First-principles data

compound, symmetry, system, theory, AMSET-calculated hole mobility μ_h at 900 K [cm² V⁻¹ s⁻¹], Seebeck coefficient calculated with AMSET at 900 K and a hole concentration of 10¹⁹ cm⁻³ [uV/K], "(S²σ)_max for hole doping (AMSET, T = 900 K) [μW/(cm K²)]"
orthorhombic TiMg4N4, Cmcm, "temperature: 900, carriers: holes, doping: 19", "AMSET, without screening, in r2SCAN with spin-orbit coupling", 1, 621, 6.2